DFT results

We ran r2SCAN+D3 on Te-As-Ge glass (14 at.% As and 6 at.% Ge, balance Te) (remark: a learned potential made the glass) and found that its theoretical band gap excluding tail states is 0.943 eV.